First-principles data

compound, space group, theory, result
Tl₅InCl₆, No. 12, HSE06, computed band gap 2.7 eV
SrSc₄Mg₅, No. 123, r2SCAN, resistivity times mean free path along worst axis 33.0 ×10⁻¹⁶ Ω m²; spin polarisation of current 12 %